First-principles data

Li2Ni3Ge2 (R-3m) / r²SCAN / unit cell volume (hexagonal axes) 266.3 Å³ / number of formula units Z 3
Cs2KRbTe4Se2 (Cm) / r²SCAN / unit cell volume (20 atoms) 842.5 Å³ / volume per atom 42.12 Å³
Al3AsSb2 (I-4m2) / GGA-PBEsol / unit cell volume 323.4 Å³ / number of formula units Z 2 / volume per atom 26.95 Å³
SiTe (silicon monotelluride) (F-43m) / r²SCAN+rVV10 / unit cell volume (Z = 4) 273.5 Å³
LaMgSiPS6 (R3) / r²SCAN / unit cell volume (hexagonal axes, Z = 3) 738.9 Å³
AgSe (C2/m) / AM05 / unit cell volume 170.8 Å³ / number of atoms in the cell 8
Ba2CaTaO6 (C2/m) / OFR2 / unit cell volume 302.3 Å³ / number of formula units Z 2 / volume per atom 15.11 Å³
NaCuO2 (sodium cuprate(III)) (R-3m) / r²SCAN+U / unit cell volume (hexagonal axes) 120.4 Å³ / number of atoms in the cell 12 / volume per atom 10.03 Å³
Rb2AgInF6 (C2/c) / r²SCAN / unit cell volume 756.0 Å³ / number of atoms in the cell 40 / volume per atom 18.90 Å³
HfTe2 (hafnium(IV) telluride) (P6_3mc) / rev-vdW-DF2 / unit cell volume 182.5 Å³ / number of formula units Z 2
AlB3As4 (Amm2) / LDA / unit cell volume 604.4 Å³ / number of formula units Z 4 / volume per atom 18.89 Å³
MgZnCd2Te4 (Pm) / LDA+U / unit cell volume 249.8 Å³ / number of formula units Z 1
RbMoF6 (Immm) / r²SCAN+U / unit cell volume (Z = 2) 415.0 Å³ / volume per atom 25.94 Å³
Li2MnI5 (Cm) / r²SCAN+U+rVV10 / unit cell volume 546.2 Å³ / number of atoms in the cell 16
wurtzite zinc monoselenide / LDA / unit cell volume (Z = 2) 86.27 Å³
Ta2NbMoP4 (Pm) / GGA-PBE / unit cell volume 127.1 Å³ / number of formula units Z 1
EuRu2As2 (I4/mmm) / GGA-PBEsol / unit cell volume 179.1 Å³ / number of atoms in the cell 10 / volume per atom 17.91 Å³
mertieite (Pd8Sb3) / r²SCAN / unit cell volume (hexagonal axes, Z = 12) 2208 Å³
Hf6ZrTi2 (P6/mmm) / PET-OMAD-S (machine-learned potential) / unit cell volume 185.4 Å³ / number of atoms in the cell 9 / volume per atom 20.60 Å³
GeTeO4 (Cmmm) / SevenNet-l3i5 (machine-learned potential) / unit cell volume 144.7 Å³ / number of atoms in the cell 12
rock-salt columbium carbide (Fm-3m) / RPBE / unit cell volume (8 atoms) 91.47 Å³ / volume per atom 11.43 Å³
AgGaS2 (silver gallium disulfide) (P-4m2) / optPBE-vdW / unit cell volume (Z = 1) 89.27 Å³ / volume per atom 22.32 Å³
Ca7AgGe7(PF6)F42 (R3) / r²SCAN / unit cell volume (hexagonal axes, 192 atoms) 2676 Å³
BaPb2MgO (P4/mmm) / MACE-MPA-0 (machine-learned potential) / unit cell volume 138.6 Å³ / number of atoms in the cell 5